We ran r2SCAN+rVV10 on Ba$_3$LaInS$_6$ (No. 167) and found that its F$_{vib}$ including zero-point energy at 50 K is 28 meV atom⁻¹, its F$_{vib}$ including zero-point energy at 100 K is 24 meV atom⁻¹, its F$_{vib}$ including zero-point energy at 200 K is 3 meV atom⁻¹, its F$_{vib}$ including zero-point energy at 298 K is -29 meV atom⁻¹, its F$_{vib}$ including zero-point energy at 600 K is -171 meV atom⁻¹ and its F$_{vib}$ including zero-point energy at 1000 K is -419 meV atom⁻¹. We ran r²SCAN on HfS$_2$ (No. 227) and found that its F$_{vib}$ including zero-point energy at 50 K is 38 meV atom⁻¹, its F$_{vib}$ including zero-point energy at 100 K is 35 meV atom⁻¹, its F$_{vib}$ including zero-point energy at 200 K is 18 meV atom⁻¹, its F$_{vib}$ including zero-point energy at 298 K is -8 meV atom⁻¹, its F$_{vib}$ including zero-point energy at 600 K is -130 meV atom⁻¹ and its F$_{vib}$ including zero-point energy at 1000 K is -351 meV atom⁻¹. When AuSiP (R3m) is calculated with r²SCAN, the F$_{vib}$ including zero-point energy at 50 K is 47 meV atom⁻¹, the F$_{vib}$ including zero-point energy at 100 K is 42 meV atom⁻¹, the F$_{vib}$ including zero-point energy at 200 K is 23 meV atom⁻¹, the F$_{vib}$ including zero-point energy at 298 K is -4 meV atom⁻¹, the F$_{vib}$ including zero-point energy at 600 K is -128 meV atom⁻¹ and the F$_{vib}$ including zero-point energy at 1000 K is -349 meV atom⁻¹. When Zr$_3$Al$_4$C$_6$ (No. 166) is calculated with r²SCAN, the F$_{vib}$ including zero-point energy at 50 K is 79 meV atom⁻¹, the F$_{vib}$ including zero-point energy at 100 K is 78 meV atom⁻¹, the F$_{vib}$ including zero-point energy at 200 K is 73 meV atom⁻¹, the F$_{vib}$ including zero-point energy at 298 K is 61 meV atom⁻¹, the F$_{vib}$ including zero-point energy at 600 K is -9 meV atom⁻¹ and the F$_{vib}$ including zero-point energy at 1000 K is -155 meV atom⁻¹. When CrWF$_6$ (No. 148) is calculated with r2SCAN+U, the F$_{vib}$ including zero-point energy at 50 K is 56 meV atom⁻¹, the F$_{vib}$ including zero-point energy at 100 K is 55 meV atom⁻¹, the F$_{vib}$ including zero-point energy at 200 K is 43 meV atom⁻¹, the F$_{vib}$ including zero-point energy at 298 K is 24 meV atom⁻¹, the F$_{vib}$ including zero-point energy at 600 K is -73 meV atom⁻¹ and the F$_{vib}$ including zero-point energy at 1000 K is -259 meV atom⁻¹. When HgAsP (No. 160) is calculated with r2SCAN+rVV10, the F$_{vib}$ including zero-point energy at 50 K is 26 meV atom⁻¹, the F$_{vib}$ including zero-point energy at 100 K is 16 meV atom⁻¹, the F$_{vib}$ including zero-point energy at 200 K is -15 meV atom⁻¹, the F$_{vib}$ including zero-point energy at 298 K is -57 meV atom⁻¹, the F$_{vib}$ including zero-point energy at 600 K is -228 meV atom⁻¹ and the F$_{vib}$ including zero-point energy at 1000 K is -513 meV atom⁻¹. We ran r2SCAN+rVV10 on Cd3AsI2Br (Pm) and found that its F$_{vib}$ including zero-point energy at 50 K is 15 meV atom⁻¹, its F$_{vib}$ including zero-point energy at 100 K is 4 meV atom⁻¹, its F$_{vib}$ including zero-point energy at 200 K is -31 meV atom⁻¹, its F$_{vib}$ including zero-point energy at 298 K is -79 meV atom⁻¹, its F$_{vib}$ including zero-point energy at 600 K is -269 meV atom⁻¹ and its F$_{vib}$ including zero-point energy at 1000 K is -580 meV atom⁻¹. When corundum-type Mg$_4$Nb$_2$O$_9$ is calculated with r²SCAN, the F$_{vib}$ including zero-point energy at 50 K is 73 meV atom⁻¹, the F$_{vib}$ including zero-point energy at 100 K is 72 meV atom⁻¹, the F$_{vib}$ including zero-point energy at 200 K is 66 meV atom⁻¹, the F$_{vib}$ including zero-point energy at 298 K is 53 meV atom⁻¹, the F$_{vib}$ including zero-point energy at 600 K is -22 meV atom⁻¹ and the F$_{vib}$ including zero-point energy at 1000 K is -175 meV atom⁻¹. When CaZnZr$_2$N$_4$ (No. 63) is calculated with r²SCAN, the F$_{vib}$ including zero-point energy at 50 K is 62 meV atom⁻¹, the F$_{vib}$ including zero-point energy at 100 K is 60 meV atom⁻¹, the F$_{vib}$ including zero-point energy at 200 K is 50 meV atom⁻¹, the F$_{vib}$ including zero-point energy at 298 K is 32 meV atom⁻¹, the F$_{vib}$ including zero-point energy at 600 K is -59 meV atom⁻¹ and the F$_{vib}$ including zero-point energy at 1000 K is -236 meV atom⁻¹. When CsCl-type ScZn is calculated with r²SCAN, the F$_{vib}$ including zero-point energy at 50 K is 28 meV atom⁻¹, the F$_{vib}$ including zero-point energy at 100 K is 24 meV atom⁻¹, the F$_{vib}$ including zero-point energy at 200 K is 4 meV atom⁻¹, the F$_{vib}$ including zero-point energy at 298 K is -27 meV atom⁻¹, the F$_{vib}$ including zero-point energy at 600 K is -167 meV atom⁻¹ and the F$_{vib}$ including zero-point energy at 1000 K is -411 meV atom⁻¹. We ran r2SCAN+rVV10 on RbCaAs (No. 129) and found that its F$_{vib}$ including zero-point energy at 50 K is 21 meV atom⁻¹, its F$_{vib}$ including zero-point energy at 100 K is 14 meV atom⁻¹, its F$_{vib}$ including zero-point energy at 200 K is -14 meV atom⁻¹, its F$_{vib}$ including zero-point energy at 298 K is -54 meV atom⁻¹, its F$_{vib}$ including zero-point energy at 600 K is -218 meV atom⁻¹ and its F$_{vib}$ including zero-point energy at 1000 K is -497 meV atom⁻¹. We ran r²SCAN on Mn$_3$InC (No. 221) and found that its F$_{vib}$ including zero-point energy at 50 K is 46 meV atom⁻¹, its F$_{vib}$ including zero-point energy at 100 K is 44 meV atom⁻¹, its F$_{vib}$ including zero-point energy at 200 K is 29 meV atom⁻¹, its F$_{vib}$ including zero-point energy at 298 K is 6 meV atom⁻¹, its F$_{vib}$ including zero-point energy at 600 K is -107 meV atom⁻¹ and its F$_{vib}$ including zero-point energy at 1000 K is -314 meV atom⁻¹.